DFT results

compound & case & functional & remark & result \\
\hline
hexagonal La(0001)/HfSiO$_{4}$(100) contact, coincidence cell 2 & - & r²SCAN+rVV10 with HSE06 band edges & this method failed a lab check: a barrier's change between two metals on one substrate & n-type Schottky barrier 1.72 eV; p-type Schottky barrier 5.57 eV \\
Sc(0001) on top of β-YF3-type YF$_{3}$(111) & - & r²SCAN+rVV10 with HSE06 band edges & - & n-type Schottky barrier 2.71 eV \\
c-BN(110) covered by PtIn$_{2}$ & - & r²SCAN with HSE06 band edges & this method failed its lab check & n-type Schottky barrier 2.14 eV; p-type Schottky barrier 3.64 eV \\
NiAl(001)/GaAs(001) interface with Te substituted for As & 1.56×10¹⁴ per cm² & r2SCAN & a lone dopant may differ; an idealized interface; this method failed its lab check on Si and Ge & electron barrier height 0.24 eV; p-type SBH 0.72 eV \\
Si(100) covered by TaSi$_{2}$, with Ga segregation & - & r²SCAN with HSE06 band edges & this method failed its lab check & n-type Schottky barrier 0.69 eV; p-type Schottky barrier 0.43 eV \\
Pd$_{4}$S(100)/cubic GaN(110) contact & - & r²SCAN+rVV10 with HSE06 band edges & this method failed a lab check: a barrier's change between two metals on one substrate & n-type Schottky barrier 1.31 eV; p-type Schottky barrier 1.69 eV \\
GaP(110) covered by Li & - & r²SCAN with HSE06 band edges & this method failed a lab check: a barrier's change between two contacts on one III–V crystal; this method failed a lab check: a barrier's change between two nitrides or other such compounds on Si or Ge & n-type Schottky barrier 0.24 eV; p-type Schottky barrier 1.99 eV \\
Cu$_{2}$SnTe$_{3}$(121)/trigonal La$_{2}$O$_{3}$(01$\bar{1}$1) contact & - & r²SCAN+rVV10 with HSE06 band edges & this method failed a lab check: a barrier's change between two metals on one substrate & n-type Schottky barrier 3.23 eV; p-type Schottky barrier 2.05 eV \\
HfIr$_{3}$(110)/LaN(100) contact, coincidence cell 2 & - & r²SCAN+rVV10 with HSE06 band edges & this method failed a lab check: a barrier's change between two metals on one substrate & n-type Schottky barrier -0.352 eV; p-type Schottky barrier 0.994 eV \\
Au(111)/AlInN$_{2}$(010) [wurtzite (10-10)] contact, coincidence cell 2 & - & r²SCAN+rVV10 with HSE06 band edges & this method failed a lab check: a barrier's change between two metals on one substrate & n-type Schottky barrier 1.01 eV; p-type Schottky barrier 1.51 eV \\
GaN(0001) covered by LaRu$_{2}$ & - & r²SCAN with HSE06 band edges & this method failed its lab check & n-type Schottky barrier 0.69 eV; p-type Schottky barrier 2.47 eV \\
Cd$_{2}$SeTe(001) covered by TiGe$_{2}$ & - & r²SCAN with HSE06 band edges & this method failed a lab check: a barrier's change between two contacts on one III–V crystal; this method failed a lab check: a barrier's change between two nitrides or other such compounds on Si or Ge & n-type Schottky barrier -0.0619 eV; p-type Schottky barrier 1.16 eV \\
P-3m1 Ta2C(01-11) on C2/m SrBi2O4(100) & - & r²SCAN+rVV10 with HSE06 band edges & this method failed a lab check: a barrier's change between two metals on one substrate & n-type Schottky barrier 0.18 eV; p-type Schottky barrier 3.35 eV \\
Fd-3m TiW(111) [bcc (111)] on R-3m KNdTe2(0001) & - & r²SCAN+rVV10 with HSE06 band edges & this method failed a lab check: a barrier's change between two metals on one substrate; 4f levels left out & n-type Schottky barrier 0.15 eV; p-type Schottky barrier 1.44 eV \\
SrHg(111)/rhombohedral InSe(0001) contact & - & r²SCAN+rVV10 with HSE06 band edges & this method failed a lab check: a barrier's change between two metals on one substrate & n-type Schottky barrier 0.11 eV; p-type Schottky barrier 1.01 eV \\
Sb(0001) on top of zircon-type YVO$_{4}$(100) & - & r²SCAN+rVV10 with HSE06 band edges & - & n-type Schottky barrier 0.29 eV \\
AlGaAs$_{2}$(110) covered by Sb & - & r²SCAN with HSE06 band edges & this method failed a lab check: a barrier's change between two contacts on one III–V crystal; this method failed a lab check: a barrier's change between two nitrides or other such compounds on Si or Ge & n-type Schottky barrier 0.79 eV; p-type Schottky barrier 0.95 eV \\
monolayer ZrSe3 on Mg(0001) & - & r²SCAN+rVV10 with HSE06 band edges & the sheet didn't stay whole; this method failed a lab check: a barrier's change between two contacts, against spectra & n-type Schottky barrier 0.148 eV; p-type Schottky barrier 1.08 eV \\
P42/mnm TaO2(101) on P-62m CaP(10-10), fit 2 & - & r²SCAN+rVV10 with HSE06 band edges & this method failed a lab check: a barrier's change between two metals on one substrate & n-type Schottky barrier 0.170 eV; p-type Schottky barrier 0.856 eV \\
Na on GaAs(001) & - & r²SCAN with HSE06 band edges & this method failed a lab check: a barrier's change between two contacts on one III–V crystal; this method failed a lab check: a barrier's change between two nitrides or other such compounds on Si or Ge & n-type Schottky barrier 0.47 eV; p-type Schottky barrier 0.75 eV \\
β-Ga$_{2}$O$_{3}$(001) covered by La$_{3}$In & - & r²SCAN with HSE06 band edges & this method failed its lab check & n-type Schottky barrier 0.04 eV; p-type Schottky barrier 4.15 eV \\
Re(0001) on top of wurtzite-type ZnO(10$\bar{1}$0) & - & r²SCAN+rVV10 with HSE06 band edges & - & n-type Schottky barrier -0.0396 eV \\
CuSe$_{2}$(101)/GeSe(100) contact & - & r²SCAN+rVV10 with HSE06 band edges & this method failed a lab check: a barrier's change between two metals on one substrate & n-type Schottky barrier 1.26 eV; p-type Schottky barrier 0.07 eV \\
Ti$_{6}$O(10$\bar{1}$0)/hexagonal GaN(10$\bar{1}$0) contact & - & r²SCAN+rVV10 with HSE06 band edges & this method failed a lab check: a barrier's change between two metals on one substrate & n-type Schottky barrier 0.54 eV; p-type Schottky barrier 2.66 eV \\